We ran GGA-PBE on VMoCo2B6 (space group Amm2) and found that its cell volume per atom is 8.1 Å3/atom.